DFT results

Task: estimate the DFT-HSE06 result for Tl_i in Rb3Tl2I5 [C2/m].
Answer: E(+/0) - E_VBM 2.61 eV, E_CBM - E(+/0) 1.19 eV and E(0/−) - E_VBM 3.21 eV